Crystal, Space group, Method, Bulk modulus B0 [GPa]
Co4AgCu, Amm2, PET-OMat-S (machine-learned potential), 156